Within r2SCAN, DyFe2B2 [I4/mmm] is found to have a C11 of 258 GPa, a C12 of 202 GPa, a C13 of 78.4 GPa, a C33 of 163 GPa, a C44 of 122 GPa and a C66 of 176 GPa. Zn2Sn2AsBi3 [C2] was studied in SevenNet-l3i5 (machine-learned potential), where its mean atomic volume equals 33.4 Å³ per atom. Y2BiPuO8 [Cmmm] was studied in r2SCAN+U, where its main component V_zz of the EFG tensor at Y equals 4.64 ×10²¹ V/m², its quadrupole asymmetry parameter for yttrium equals 0.43, its main component V_zz of the EFG tensor at Bi equals -23.3 ×10²¹ V/m², its quadrupole asymmetry parameter for bismuth equals 0.97, its absolute value of eQV_zz/h at the bismuth nucleus equals 237 MHz and its highest NQR transition frequency for Bi equals 36.4 MHz. Ti3Ir2PtAl3 [P-62m] was studied in PBEsol, where its lowest optical phonon frequency at Γ (imaginary shown as negative) equals 91.24 cm^-1. V2RuIr5 [Pbam] was studied in r2SCAN, where its V-3d N(E_F) per eV per V atom equals 0.49, its Ru-4d N(E_F) per eV per Ru atom equals 0.78 and its Ir-5d N(E_F) per eV per Ir atom equals 0.52. Within mBEEF, MgLu2O4 [Cmce] (remark: doubtful: it includes the strain energy of another functional's geometry) is found to have an E_f of -3.39 eV per atom. CaRhAl5 [P4/mmm] was studied in r2SCAN, where its avg. Bader charge (Ca) equals 1.16 e, its avg. Bader charge (Rh) equals -4.35 e and its avg. Bader charge (Al) equals 0.64 e. Within r2SCAN+rVV10, ZrTe2(0001) [P-3m1] deposited on YAlO3(110) [Pnma] (remark: this method failed a lab check: work of separation) is found to have a separation work of 0.34 J/m2. Ag-site Li (Li_Ag) in Sc4AgCu2Ga [R-3m] (1 in 4) was studied in r2SCAN, where its ΔE_sub equals 0.83 eV. Within r2SCAN with HSE06 band edges, Nd-site Zr (Zr_Nd) in neodymium oxychloride [P4/nmm] is found to have an E_ZPL (hole capture, initial charge 0) of 4.59 eV, a Franck-Condon shift d_FC for capture of a hole by a center of charge 0 of 0.77 eV, an average phonon energy ⟨ħω⟩ for hole trapping at a defect of charge 0 of 58 meV, a lower bound on the electron–phonon coupling strength (Huang–Rhys S) for hole capture at defect charge 0 of 13.1, a classical activation energy for non-radiative capture of a hole by the defect with charge 0 of 4.76 eV and an E_em (radiative h⁺ capture, initial charge 0) of 3.82 eV. Within r2SCAN, BaCa2Cu2Ge2 [R-3m] is found to have a main component V_zz of the EFG tensor at Ge of 2.30 ×10²¹ V/m², a quadrupole asymmetry parameter for germanium of 0.00, an absolute value of eQV_zz/h at the germanium nucleus of 10.9 MHz and a highest NQR transition frequency for Ge of 1.82 MHz. PbCdSTe [R3m] was studied in PBEsol, where its E_f equals -0.41 eV per atom. Within r2SCAN, Np2N3 [Ia-3] is found to have a D(E_F) of 0.31 per eV per atom. Within r2SCAN+rVV10, Ag2SnTe3 [P-3m1] is found to have a theoretical density of 6.54 g/cc, an energy relative to the most stable decomposition products of 111 meV atom⁻¹, a cohesive energy of 2.93 eV per atom and a density of states at the Fermi energy of 0.33 per eV per atom. Within r2SCAN+U, Y3VO6 [Cmc21] is found to have a ferroelectric switching barrier (upper bound) of 140 meV atom⁻¹. CuHg2AlTe4 [I-4] (temperature: 300) was studied in Boltzmann equation in r2SCAN, where its r2SCAN direction-averaged lattice thermal conductivity κ_L at room temperature equals 1.18 W/(m·K), its lattice contribution to the thermal conductivity along the least conducting axis at room temperature, calculated by solving the BTE with the r²SCAN functional equals 1.15 W/(m·K), its lattice thermal conductivity anisotropy ratio κ_max/κ_min at room temperature (BTE, r2SCAN) equals 1.10, its r2SCAN Boltzmann-equation mean phonon linewidth relative to frequency at room temperature equals 4.16 % and its coherence fraction κ_C/(κ_P + κ_C) at room temperature from r2SCAN BTE calculations equals 5.64 %. Within r2SCAN, HfIr2Pt [P4/mmm] is found to have a reflectance dip wavelength of 530 nm and a reflectivity at the dip wavelength of 43 %. AgHg2BSe4 [I-4] (-0.8% biaxial strain in the (001) plane) was studied in HSE06, where its mean atomic volume equals 23.9 Å³ per atom. NiPdP [P-62m] was studied in r2SCAN, where its per-atom electron population of the occupied Ni(3d) states equals 8.8, its E_F-referenced center of mass of the occupied Ni 3d partial DOS equals -2.58 eV, its per-atom electron population of the occupied Pd(4d) states equals 9.1, its E_F-referenced center of mass of the occupied Pd 4d partial DOS equals -3.95 eV, its per-atom electron population of the occupied P(3p) states equals 3.7 and its E_F-referenced center of mass of the occupied P 3p partial DOS equals -5.67 eV. Within r2SCAN+rVV10, Ba3GaAs3 [Pnma] is found to have a m*_DOS (electrons) of 1.1 m_0, an electron effective density of states (Nc) at room temperature of 3e+19 cm^-3, an energy offset of the second conduction band from the first of 0.11 eV, a m_h* of 1.5 m_0, a hole density-of-states effective mass of 2.3 m_0 and a N_V (300 K) of 8.5e+19 cm^-3. The (100) surface of Cd2OSe [Cmc21] (9.3 Å film) was studied in PBEsol, where its E_vac − E_CBM equals 4.80 eV. Within r2SCAN, GaAl3As2Sb2 [P3m1] (+1.12% shear strain between [0001] and [11-20]) is found to have a lowest optical phonon frequency at Γ (imaginary shown as negative) of 45.06 cm^-1. La2IrGa2 [C2/m] was studied in r2SCAN, where its C44 equals 24.3 GPa, its C55 equals 27.0 GPa, its C66 equals 12.1 GPa, its C15 equals 1.7 GPa, its C25 equals 8.8 GPa and its C35 equals 3.0 GPa. Within r2SCAN, Fr2KSbH2F4 [I4/mmm] is found to have a lowest optical phonon frequency at Γ (imaginary shown as negative) of -140.5 cm^-1, a direction-averaged optical dielectric constant of 3.063, a long-wavelength index of refraction (isotropic average) of 1.750 and a signed birefringence (n_ε − n_ω) of 0.255. Hf3Ni3Sb4 [I-43d] (temperature: 300, bands: hse06, carriers: electrons, doping: 19) was studied in AMSET without the carriers' screening of phonons (r2SCAN's bands fitted to HSE06's, with spin-orbit coupling), where its μ_e (AMSET, 300 K) equals 269 cm2/V·s, its μ_e (AMSET, 300 K, second-best axis) equals 269 cm2/V·s, its polar optical phonon (POP) fraction of intrinsic electron scattering at room temperature equals 95 %, its 1/τ_POP (electrons, pure crystal, 300 K) equals 16.9 per ps, its AMSET carrier mobility at an n-type doping level of 10¹⁹ cm⁻³ and T = 300 K equals 215 cm2/V·s and its AMSET n-type conductivity at room temperature for n = 10¹⁹ cm⁻³ equals 344 S/cm. Within PBEsol, BaBi2 [Cmcm] is found to have a mean atomic volume of 35.3 Å³ per atom. Ba2Cu2FeO6 [R-3m] was studied in r2SCAN+U, where its E_f equals -1.74 eV per atom. Within r2SCAN, HfTi2Mo [P4/mmm] is found to have a distance between the nearest titanium and molybdenum atoms of 2.70 Å and a distance between the nearest hafnium and titanium atoms of 3.02 Å. MnPt7 [I4/mmm] (+0.75% uniaxial strain along [001]) was studied in SOGGA11, where its magnetic moment equals 0.00 μ_B/atom. Within r2SCAN+rVV10 with HSE06 band edges, LaOF(100) [P4/nmm] deposited on SrTiO3(100) [Pm-3m], lattice match 2 is found to have a VBM of LaOF relative to SrTiO3 of -0.150 eV and a CBM of LaOF relative to SrTiO3 of 2.91 eV. Cs4CoFe4AlGe6O24 [P-1] was studied in r2SCAN+U (remark: the magnetic order is undecided), where its largest local moment equals 3.76 μB and its J_s equals 0.10 T. Within r2SCAN, La12ScIn3 [P4/mmm] is found to have a J_s of 0.008 T and a spin polarization at the Fermi level of 4 %.